Calculated properties

According to DFT (r2SCAN), AlSnSeS (#46) has a cell volume V of 402.5 Å³ and a number of formula units Z of 4.

According to DFT (r2SCAN), Mn2Ir (#123) has a cell volume V (Z = 2) of 83.76 Å³.

According to DFT (r2SCAN), SrScNi2Ga2 (#164) has a cell volume V of 114.8 Å³, a number of formula units Z of 1 and a volume per atom of 19.13 Å³.

According to vdW-DF-cx, Y4Te3SeS3 (C2) has a cell volume V (22 atoms) of 605.7 Å³ and a volume per atom of 27.53 Å³.

At the DFT (r2SCAN) level, Ga4Al5 (#166) shows a cell volume V (hexagonal axes, 27 atoms) of 450.4 Å³ and a volume per atom of 16.68 Å³.

At the PET-OMAD-S (machine-learned potential) level, epsilon-FeSi (#198) shows a cell volume V of 85.31 Å³ and a number of formula units Z of 4.

At the DFT-PBE level, 2H-SiC (#186) shows a cell volume V (4 atoms) of 41.93 Å³.

At the DFT-PBEsol level, LaGeBi2 (#123) shows a cell volume V of 108.6 Å³ and a number of formula units Z of 1.

At the DFT-PBEsol level, Y3TaO7 (Cmcm) shows a cell volume V of 570.9 Å³, a number of formula units Z of 4 and a volume per atom of 12.98 Å³.

At the PET-OMAD-S (machine-learned potential) level, PbB2SnO6 (R-3) shows a cell volume V (hexagonal axes) of 362.7 Å³ and a number of atoms in the cell of 30.

According to AM05, LaCu2Zn2B (P4/mmm) has a cell volume V (6 atoms) of 92.35 Å³.

According to DFT (r2SCAN), Ca2LaRuC4 (#12) has a cell volume V of 270.2 Å³ and a number of atoms in the cell of 16.

According to AM05, VTaCSi (#160) has a cell volume V (hexagonal axes) of 150.7 Å³ and a number of atoms in the cell of 12.

According to r2SCAN+D3(BJ)-ATM+SOC, CaMgAg2Au3 (C2) has a cell volume V of 267.6 Å³ and a number of atoms in the cell of 14.

According to DFT (LDA), Ir2RhCu (#119) has a cell volume V of 105.0 Å³ and a number of atoms in the cell of 8.

According to DFT-PBE, InSb (#194) has a cell volume V (Z = 2) of 117.4 Å³ and a volume per atom of 29.36 Å³.

At the DFT (LDA) level, tetragonal BaC2 (I4/mmm) shows a cell volume V (Z = 2) of 129.0 Å³ and a volume per atom of 21.50 Å³.

According to PET-OMat-S+D3(BJ) (machine-learned potential), Ca2MoWO8 (#82) has a cell volume V (24 atoms) of 314.5 Å³.

At the PBE+U level, YFe2O4 (#5) shows a cell volume V (Z = 4) of 363.7 Å³ and a volume per atom of 12.99 Å³.

At the DFT (r2SCAN) level, CaF2 (Pn-3m) shows a cell volume V of 121.3 Å³, a number of atoms in the cell of 6 and a volume per atom of 20.22 Å³.

At the rev-vdW-DF2 level, K2Mn(SO4)2·2H2O (#2) shows a cell volume V of 450.3 Å³ and a number of atoms in the cell of 38.

According to r2SCAN+rVV10, SrAgAs (#194) has a cell volume V of 146.6 Å³ and a number of formula units Z of 2.

At the r2SCAN+SOC level, ZnSe (#194) shows a cell volume V of 75.85 Å³ and a number of atoms in the cell of 4.

According to MACE-MPA-0+D3(BJ) (machine-learned potential), InGaAlAs3 (#156) has a cell volume V of 147.6 Å³ and a number of formula units Z of 1.